* Pb3SBr4 (P2_1/m): r²SCAN+rVV10 E_hull 0.0 meV/atom, cohesive energy Ec 3.25 eV per atom, ρ 6.50 g/cm^3, E_form (SOC) -0.865 eV per atom
* HgCd2Mg2SeTe4 (Cm), -2% biaxial strain in the (010) plane: DFT-HSE06 (remark: without LO-TO splitting) highest phonon wavenumber at q = 0 (without LO–TO splitting) 289 cm⁻¹